Pb6C5Ge (P3m1); LDA; cell volume V (Z = 1) 225.5 Å³
Sn5S2Se3 (C2/m, #12); PBE; cell volume V 543.9 Å³; number of formula units Z 2; volume per atom 27.20 Å³
Sn4Ga2Mn6Y (P6/mmm, #191); r²SCAN; cell volume V (Z = 1) 241.2 Å³
PdCoSi2 (Pmn21, #31); PBE; cell volume V 107.0 Å³; number of atoms in the cell 8
Cd4MgSe5 (I-4m2, #119); PET-OMAD-S (machine-learned potential); cell volume V 554.8 Å³; number of formula units Z 2
Pt2Mo-type Ni2V (Immm, #71); MEAM (force field) (remark: doubtful: it relaxed to a cell whose proportions differ from the given one's by over 8%); cell volume V (Z = 2) 72.85 Å³; volume per atom 12.14 Å³
InSb2Se4Br (C2/m, #12); HSE06; cell volume V (32 atoms) 911.4 Å³; volume per atom 28.48 Å³
AuBiTeSe (R3m); PET-OMAD-S (machine-learned potential); cell volume V (hexagonal axes) 303.4 Å³; number of atoms in the cell 12
K2PdH3Cl (Amm2); PBEsol; cell volume V (Z = 2) 260.3 Å³
Au3AgPd4Ni2 (C2/m, #12); r²SCAN; cell volume V 606.8 Å³; number of formula units Z 4
ScAuO2 (R-3m, #166); HSE06; cell volume V (hexagonal axes, Z = 3) 165.7 Å³; volume per atom 13.81 Å³
AlSe (R3m, #160); LDA; cell volume V (hexagonal axes, 12 atoms) 290.3 Å³
Ba3Nb2CrO9 (P-3m1); r2SCAN+rVV10; cell volume V 197.6 Å³; number of atoms in the cell 15
MgHg2S3 (Immm); LDA; cell volume V 231.1 Å³; number of formula units Z 2; volume per atom 19.26 Å³
CuAu5 (P4/mmm, #123); r²SCAN; cell volume V 99.21 Å³; number of formula units Z 1
InGaSe2 (P4/mmm); SevenNet-l3i5 (machine-learned potential); cell volume V 96.21 Å³; number of formula units Z 1
HgMgO2 (R-3m, #166); r2SCANh; cell volume V (hexagonal axes, 12 atoms) 158.9 Å³; volume per atom 13.24 Å³
ZrRb2ClI5 (I4mm, #107); r²SCAN; cell volume V 765.5 Å³; number of formula units Z 2; volume per atom 42.53 Å³
Ga6Zr (Fm-3m, #225); PET-MAD-S 1.6 (machine-learned potential); cell volume V (28 atoms) 517.7 Å³; volume per atom 18.49 Å³
CuPt6Cr (Fm-3m, #225); r²SCAN; cell volume V (Z = 4) 468.8 Å³; volume per atom 14.65 Å³
AlScCO (R-3m, #166); r²SCAN; cell volume V (hexagonal axes, 24 atoms) 278.4 Å³; volume per atom 11.60 Å³
claudetite II (As2O3); r2SCAN+D4; cell volume V 324.8 Å³; number of formula units Z 4
SnZn2La5 (I4/mcm, #140); r²SCAN; cell volume V 991.4 Å³; number of atoms in the cell 32; volume per atom 30.98 Å³
RbNS3 (R3m); PET-MAD-S 1.6 (machine-learned potential); cell volume V (hexagonal axes) 397.0 Å³; number of atoms in the cell 15
MoRu2Ni (P-6m2); MS1; cell volume V 53.36 Å³; number of formula units Z 1
O3-type CrNaS2; PBEsol; cell volume V (hexagonal axes, Z = 3) 208.5 Å³
ZnCdSe2 (P3m1, #156); Stillinger-Weber (force field); cell volume V (4 atoms) 100.3 Å³
AlInPdBa (R3m, #160); r²SCAN; cell volume V (hexagonal axes) 327.5 Å³; number of formula units Z 3
CdCs2Si (Cmcm, #63); PET-OMat-S (machine-learned potential); cell volume V (Z = 4) 677.0 Å³
Ga4Mn (Im-3m, #229); r²SCAN; cell volume V 173.1 Å³; number of atoms in the cell 10; volume per atom 17.31 Å³
double perovskite WMnBa2O6; PBEsol; cell volume V (40 atoms) 546.5 Å³; volume per atom 13.66 Å³
Pt2Mo (Immm, #71); PET-MAD-S 1.6 (machine-learned potential); cell volume V 90.86 Å³; number of atoms in the cell 6; volume per atom 15.14 Å³